Calculated properties

r²SCAN run on CaCo5P3 (space group #63) finished: incompressibility = 174 GPa
r²SCAN run on Na8CeO6 (space group R-3) finished: distance to the convex hull = 6 meV/atom, E_coh per atom = 3.85 eV/atom, density ρ = 3.41 g cm⁻³
r²SCAN run on La4CuAl3O12 (space group #229) finished: EFG tensor eigenvalue V_zz for La = 0.60 ×10²¹ V/m², asymmetry parameter of the electric field gradient at La = 0.01, La quadrupolar coupling constant C_Q (absolute value) = 2.98 MHz, highest NQR transition frequency for La = 0.638 MHz, EFG tensor eigenvalue V_zz for Cu = -0.017 ×10²¹ V/m², asymmetry parameter of the electric field gradient at Cu = 0.22
r²SCAN run on LaRuIrGa2 (space group I-4m2) finished: Ru quadrupolar coupling constant C_Q (absolute value) = 98.2 MHz, highest NQR transition frequency for Ru = 29.5 MHz, EFG tensor eigenvalue V_zz for Ga = 2.35 ×10²¹ V/m², asymmetry parameter of the electric field gradient at Ga = 0.07, Ga quadrupolar coupling constant C_Q (absolute value) = 9.73 MHz, highest NQR transition frequency for Ga = 4.87 MHz
r²SCAN+rVV10 run on AlHfVO6 (space group #33) finished: magnetic moment = 0.00 Bohr magnetons per atom
r²SCAN run on AgCuO2 (space group #12) finished: orbital-resolved DOS at E_F for Ag 4d (eV⁻¹ per Ag atom) = 0.13, orbital-resolved DOS at E_F for Cu 3d (eV⁻¹ per Cu atom) = 0.17, orbital-resolved DOS at E_F for O 2p (eV⁻¹ per O atom) = 0.14
r²SCAN run on ZrCrAs (space group #189) finished: ε″ (interband, 0.5 eV) = 39, ε″ (interband, 0.75 eV) = 43, ε″ (interband, 1 eV) = 29, ε″ (interband, 1.25 eV) = 23, ε″ (interband, 1.5 eV) = 22, ε″ (interband, 2 eV) = 22
r²SCAN run on Ta3Nb8 (space group #12) finished: C11 = 220 GPa, C12 = 158 GPa, C13 = 168 GPa, C22 = 228 GPa, C23 = 161 GPa, C33 = 218 GPa
r²SCAN+rVV10 run on ordered TcSe0.5S1.5 (space group #2) finished: average volume per atom = 18.9 Å^3/atom
r²SCAN run on Ca3Al2TiO8 (space group P21), (001) surface, ending in Ca2O2 over 2 O, from the bulk band edges finished: surface electron affinity = 1.18 eV
r²SCAN run on Dy2Mo3Si4(010) slab (space group #14), outermost layer DyMo, subsurface Si finished: electron work function = 3.30 eV
rSCAN run on ordered Ge0.75Si0.25 (space group #51), (010)-plane biaxial strain: +1.5% finished: computed minimum direct energy gap = 0.681 eV